Ga₄MgY (#187)
functional: DFT-r2SCAN
Re ε_r at 633 nm wavelength: -9.7
absorptive part ε_2 of the complex permittivity for 633 nm light: 28

AlIn₂MgSr (#119)
functional: DFT-r2SCAN
Re ε_r at 633 nm wavelength: 1.7
absorptive part ε_2 of the complex permittivity for 633 nm light: 32

Rh14CuZn (P4/mmm)
functional: DFT-r2SCAN
Re ε_r at 633 nm wavelength: -34
absorptive part ε_2 of the complex permittivity for 633 nm light: 29